DFT results

1. glassy HfCu (atomic ratio Hf:Cu = 70:30): r²SCAN (remark: a learned potential made the glass; not converged) thermoelectric power at 300 K 3.3 μV/K
2. glassy W–Zr (52 at.% W and 48 at.% Zr): r²SCAN (remark: a learned potential made the glass; not converged) thermoelectric power at 300 K 2.8 μV/K
3. Mo–Si–N glass (36 at.% Mo, 17 at.% Si and 47 at.% N): r²SCAN (remark: a learned potential made the glass; not converged) thermoelectric power at 300 K -4.1 μV/K
4. glassy Zr–Ca–Hf–Cu (41 at.% Zr, 27 at.% Ca, 23 at.% Hf and 9 at.% Cu): r²SCAN (remark: a learned potential made the glass; the alloy has partly unmixed; not converged) thermoelectric power at 300 K 1.8 μV/K